At the DFT-HSE06 level, tetragonal SrCaF4 (No. 123) ((1+1) SL) shows a calculated bandgap energy of 9.00 eV.

At the DFT-HSE06 level, monoclinic Cs4IrS4 (No. 12) (remark: not the ground state) shows a shortest Cs nearest-neighbour distance of 3.463 Å and a largest Cs–ligand distance in the first coordination shell of 4.056 Å.